Computed values

LaCuGa$_{2}$ [Cmmm, orthorhombic] by DFT-r2SCAN → imaginary part of the dielectric constant due to interband transitions at 3 eV 11, imaginary part of the dielectric constant due to interband transitions at 5 eV 9.1
Ba$_{3}$Mn$_{2}$NbO$_{9}$ [C2/m, monoclinic] by DFT-HSE06 → size of the largest magnetic moment inside any manganese atomic sphere 3.11 Bohr magnetons, size of the largest magnetic moment inside any oxygen atomic sphere 0.18 Bohr magnetons
BaCu(CO$_{3}$)$_{2}$ [P$\bar{1}$, triclinic] by DFT-HSE06 → size of the largest magnetic moment inside any copper atomic sphere 0.76 Bohr magnetons
Sr$_{2}$NiFeO$_{6}$ [Fm$\bar{3}$m, cubic] by r²SCAN+U → V$_{zz}$(Sr) 0.00 ×10²¹ V/m², V$_{zz}$(Ni) 0.00 ×10²¹ V/m², V$_{zz}$(Fe) 0.00 ×10²¹ V/m², V$_{zz}$(O) 14.8 ×10²¹ V/m², EFG asymmetry parameter η at the O site 0.00, unsigned quadrupole coupling constant (QCC) of O 9.15 MHz
CaNiPd4 [P-6m2], double counting: fixed, kelvin: 600 by PBEsol+DMFT at 600 K with a fixed double counting, paramagnetic → DMFT gap in the paramagnetic phase 0.0 eV, maximum persistent local moment μ$_{loc}$ (one Cartesian component, paramagnetic DMFT) 0.90 Bohr magnetons, largest single-axis instantaneous local moment from dynamical mean-field theory 1.05 Bohr magnetons
HoGa$_{3}$ [P6$_{3}$/mmc, hexagonal] by DFT-r2SCAN → bulk elastic modulus 79 GPa
MoTe$_{2}$(0001) (P6$_{3}$/mmc)/ZnV$_{2}$O$_{6}$(201) (C2/m) interface by r²SCAN+rVV10 → W$_{sep}$ 0.297 J/m^2, shortest distance across the interface 3.02 Å, interface dipole potential -1.24 eV
Ag$_{2}$Au$_{5}$Zn$_{2}$In [P4/mbm, tetragonal] by DFT-r2SCAN → mean Bader charge on silver atoms 0.17 e, mean Bader charge on gold atoms -0.45 e, mean Bader charge on zinc atoms 0.53 e, mean Bader charge on indium atoms 0.82 e
C$_{14}$H$_{19}$N$_{3}$O$_{3}$ [P$\bar{1}$, triclinic] by r²SCAN+rVV10 → E$_{hull}$ 152 meV per atom, cohesive energy 4.74 eV atom⁻¹, crystallographic density D$_{x}$ 1.38 g cm⁻³
L12 MnNi$_{3}$ by DFT-PBEsol → lattice parameter along the a axis 3.505 Å, crystallographic density D$_{x}$ 8.911 g cm⁻³, average nearest-neighbor distance 2.478 Å, mean Mn–neighbor distance (12 nearest neighbors) 2.478 Å; vs experiment: a = 3.58 Å (cP4)
Hf$_{0.233}$Zr$_{0.767}$S$_{3}$ [P2$_{1}$/m, monoclinic], chemically disordered alloy by r²SCAN+rVV10 → volume per atom 20.8 Å3/atom
C$_{28}$H$_{22}$Cd$_{3}$O$_{20}$P$_{4}$ [P$\bar{1}$, triclinic] by r²SCAN+rVV10 → calculated smallest direct band-gap energy E$_{g}$,dir 3.75 eV
orthorhombic AgGaS$_{2}$, Mg at the Ga position, optimal growth conditions for forming the defect by r²SCAN with HSE06 band edges → formation energy (E$_{F}$ = E$_{g}$/2) 0.20 eV
ZnTeO$_{4}$ [P2/c, monoclinic], at 600 kelvin by DFT-r2SCAN → phonon frequency below which 50% of the heat is carried for a grain size of 100 nm 87 cm-1, phonon frequency below which 90% of the heat is carried for a grain size of 100 nm 447 cm-1
AgMgAuSiTe$_{4}$ [I$\bar{4}$, tetragonal] by DFT-HSE06 → calculated smallest direct band-gap energy E$_{g}$,dir 1.43 eV
pyrochlore Lu2Ti2O7 [Fd-3m], electrons by HSE06 + SOC → maximum power factor divided by relaxation time at 300 K with a Seebeck coefficient magnitude of at least 100 μV/K 6.9 ×10¹⁰ W/(m K² s)
Cs4ThNp3Se8 [R-3m] by r²SCAN+rVV10 → ⟨V$_{Bader}$⟩(Cs) 37.8 Å³, ⟨V$_{Bader}$⟩(Th) 22.9 Å³, ⟨V$_{Bader}$⟩(Np) 22.9 Å³, ⟨V$_{Bader}$⟩(Se) 37.1 Å³
Mg5Au [Cmcm] by DFT-r2SCAN → optical reflectivity R at 450 nm 84 %, optical reflectivity R at 550 nm 84 %, optical reflectivity R at 633 nm 85 %, optical reflectivity R at 650 nm 85 %
Nb3Mo2Si3C [P63/mcm], (21-30) surface by DFT-r2SCAN → specific surface energy 2.44 J/m^2
HfZrGe [P4/nmm] by DFT-PBEsol → ρλ figure of merit for basal-plane transport 14.92 10⁻¹⁶ Ω m², out-of-plane (c-axis) ρλ product 16.63 10⁻¹⁶ Ω m², Poisson's ratio (Hill) 0.296
Sr2ZnAsN [P21/m], electrons by r²SCAN + SOC (remark: The undoped crystal's own electrons and holes change the coefficient by 10 μV/K or more up to 10¹⁸ per cm³ at 900 K, and the second set's often at heavier doping and lower temperature too. Those values hang on the gap, and on giving electrons and holes the same relaxation time. r2SCAN usually makes a gap too narrow) → thermopower S with 1e+18 carriers/cm³ at 600 K -676 μV/K, thermopower S with 1e+19 carriers/cm³ at 600 K -478 μV/K, thermopower S with 1e+20 carriers/cm³ at 600 K -282 μV/K, thermopower S with 1e+21 carriers/cm³ at 600 K -106 μV/K
Sc$_{3}$TiBi$_{2}$P$_{2}$ [P3m1, trigonal] by DFT-PBEsol (remark: without LO-TO splitting) → top zone-centre optical mode 378 cm-1
Ba$_{3}$Pb$_{2}$(BO$_{3}$)$_{3}$Br [C222$_{1}$, orthorhombic] by DFT-r2SCAN → n (E ∥ a) 1.915, refractive index for light polarized along the b axis 1.917, n (E ∥ c) 1.925
TlPbBi$_{2}$NiNb$_{3}$O$_{13}$ [P1, triclinic] by DFT-r2SCAN → max. atomic moment 1.64 Bohr magnetons, μ_0M_s 0.00 T, FM stabilisation energy against the most favourable competing order -5 meV per magnetic atom
AgBi$_{2}$Se$_{3}$Cl [P2$_{1}$/m, monoclinic], Pb at the Bi position, on the 2e position, fractional coordinates 0.19, 0.25, 0.93 by DFT-HSE06 → (0/-1) thermodynamic transition level above the valence band edge 0.00 eV, (0/-1) thermodynamic transition level below the conduction band edge 1.10 eV
Co3Ni [Pm-3m] by r²SCAN + SOC → μ₀M_spin 1.71 T
In$_{6}$PAs$_{5}$ [C222, orthorhombic] by SOGGA11 → arithmetic mean of the Voigt and Reuss shear moduli 18.76 GPa, isotropic Young's modulus in the Voigt–Reuss–Hill (VRH) scheme 50.66 GPa, Poisson's ratio (Hill) 0.350, empirical Vickers hardness estimate 2.832 GPa, speed of sound (longitudinal, polycrystalline) 3.915 km/s, transverse wave speed c$_{T}$ in a polycrystalline solid 1.879 km/s
Zr$_{58}$N$_{34}$Pd$_{8}$ glass by DFT-r2SCAN (remark: a learned potential made the glass; some cells are partly ordered) → harmonic heat capacity at 500 K 0.355 J g⁻¹ K⁻¹, harmonic heat capacity at 600 K 0.361 J g⁻¹ K⁻¹
Ba$_{2}$VSe$_{5}$ [Cm, monoclinic] by r²SCAN+rVV10 → ω$_{p}$ 1.76 eV, Fermi velocity v$_{F}$ (rms) 4.04 ×10⁵ m/s, λ × ρ$_{0}$ 64.2 ×10⁻¹⁶ Ω m², plasma frequency along the direction where it is lowest 0.18 eV, ω$_{p}$,max 2.98 eV, ρ × λ (best axis) 22.5 ×10⁻¹⁶ Ω m²
Hf3Mn2Si3 [Cmcm] by DFT-r2SCAN → single-crystal elastic constant C11 183 GPa, single-crystal elastic constant C12 105 GPa, single-crystal elastic constant C13 80.2 GPa, single-crystal elastic constant C22 216 GPa, single-crystal elastic constant C23 85.2 GPa, single-crystal elastic constant C33 303 GPa
La$_{2}$Ag$_{3}$Cu [Cm, monoclinic] by PET-OMat-S (machine-learned potential) → minimum optical phonon frequency ω$_{min}$ at the Γ point (imaginary modes negative) 45.54 cm-1
BaTiIrO6 [P312, No. 149] by DFT-r2SCAN → largest spin magnetic moment in an atom-centered sphere 1.15 Bohr magnetons